Simulation summary

When trigonal beryllium chromate (BeCrO4) (P3121, #152) is calculated with r2SCAN meta-GGA, the unit-cell volume (18 atoms) is 229.0 Å³ and the volume per atom is 12.72 Å³.
We ran optPBE-vdW on cubic Ba2ZrSnO6 (Fm-3m, #225) and found that its unit cell volume (Z = 4) is 595.1 Å³.
We ran r²SCAN+U on monoclinic Cu2Ti2SnO8 (C2/m, #12) and found that its conventional cell volume (Z = 2) is 300.8 Å³.
When full-Heusler NbFe2Al (Fm-3m, #225) is calculated with optB86b-vdW, the conventional cell volume (Z = 4) is 204.6 Å³ and the volume per atom is 12.79 Å³.
We ran DFT-LDA on tetragonal Fe2PCl (P4mm, #99) (remark: doubtful) and found that its unit cell volume (4 atoms) is 60.09 Å³.
When orthorhombic K2SiAs2 (Ibam, #72) is calculated with r2SCAN meta-GGA, the cell volume (Z = 4) is 592.0 Å³.
When CuAlSTe (Cc) is calculated with GGA-PBEsol, the unit cell volume is 351.9 Å³ and the number of formula units Z is 4.
We ran r2SCAN meta-GGA on hexagonal InCu2Sn (P-6m2, #187) and found that its unit cell volume (4 atoms) is 73.76 Å³.
We ran rev-vdW-DF2 on orthorhombic carbon tetrabromide (CBr4) (Fdd2, #43) and found that its cell volume V (40 atoms) is 1233 Å³.
When hexagonal-diamond Ge (P63/mmc) is calculated with rev-vdW-DF2, the cell volume V is 96.81 Å³ and the number of atoms in the cell is 4.
When monoclinic YScIn2N4 (C2/m, #12) is calculated with GGA-PBE, the cell volume is 209.4 Å³ and the number of atoms in the cell is 16.
When tetragonal RuSi2 (P4/mmm, #123) is calculated with rMS-RPBEl, the unit-cell volume (Z = 1) is 42.84 Å³.
We ran r2SCAN meta-GGA on tetragonal Ho5Au2Bi (I4/mcm, #140) and found that its unit cell volume is 842.2 Å³, its number of formula units Z is 4 and its volume per atom is 26.32 Å³.
We ran PET-MAD-S 1.6+D3(BJ) (machine-learned potential) on monoclinic SnPtS2Se2 (C2/m, #12) and found that its cell volume V is 275.0 Å³ and its number of formula units Z is 2.
When Hf2Mo3Ge (P63/mmc) is calculated with r2SCAN meta-GGA, the unit-cell volume (Z = 2) is 210.1 Å³ and the volume per atom is 17.51 Å³.
We ran SevenNet-l3i5 (machine-learned potential) on hexagonal Ca3SeC3 (P-6m2, #187) and found that its unit cell volume is 134.7 Å³ and its number of atoms in the cell is 7.
When hexagonal VMoSe2Te2 (P-6m2, #187) is calculated with DFT-LDA, the unit cell volume is 130.0 Å³ and the number of atoms in the cell is 6.
We ran r²SCAN+U on RbCuFeF6 (P1) and found that its unit cell volume is 278.1 Å³ and its number of atoms in the cell is 18.
When orthorhombic Li(NH3)I (Cmc21, #36) is calculated with rev-vdW-DF2, the volume of the unit cell (24 atoms) is 385.9 Å³.
When orthorhombic RuAu5 (Cmmm, #65) is calculated with PET-OMat-S (machine-learned potential), the volume of the conventional unit cell (Z = 2) is 207.9 Å³.
When orthorhombic YSc4GaN6 (Pmmm, #47) is calculated with HSE06 hybrid DFT, the conventional cell volume (Z = 1) is 138.9 Å³.
When tetragonal BaC2 (I4/mmm) is calculated with GGA-PBEsol, the unit cell volume is 134.1 Å³, the number of atoms in the cell is 6 and the volume per atom is 22.35 Å³.
We ran AM05 on hexagonal BiCuO2 (P63/mmc, #194) and found that its unit cell volume is 137.1 Å³, its number of atoms in the cell is 8 and its volume per atom is 17.14 Å³.
We ran SevenNet-l3i5 (machine-learned potential) on orthorhombic TaCoIr (Imma, #74) and found that its cell volume (12 atoms) is 172.2 Å³.
When W4GaSe8 (F-43m) is calculated with SevenNet-l3i5 (machine-learned potential), the volume of the unit cell is 1086 Å³, the number of formula units Z is 4 and the volume per atom is 20.88 Å³.
When trigonal In4P3Sb (P3m1, #156) is calculated with WC, the unit cell volume is 224.5 Å³, the number of formula units Z is 1 and the volume per atom is 28.06 Å³.
We ran GGA-PBEsol on cubic NaAg2Sb (Fm-3m, #225) and found that its unit cell volume (16 atoms) is 319.6 Å³.
We ran PW91 on TiTaW2 (P4/mmm) and found that its unit cell volume (4 atoms) is 66.21 Å³.
We ran r2SCAN meta-GGA on tetragonal Mg2ZrAu (P4/mmm, #123) and found that its conventional cell volume (Z = 1) is 80.20 Å³ and its volume per atom is 20.05 Å³.
When h-boron nitride is calculated with DFT-LDA, the unit cell volume (Z = 2) is 35.02 Å³ and the volume per atom is 8.755 Å³.
We ran r²SCAN+U on Tl4TiSnO6 (P21/c) and found that its cell volume V is 817.4 Å³ and its number of formula units Z is 4.
We ran DFT-LDA on cubic Zr3VC4 (Pm-3m, #221) and found that its unit cell volume (Z = 1) is 92.36 Å³ and its volume per atom is 11.55 Å³.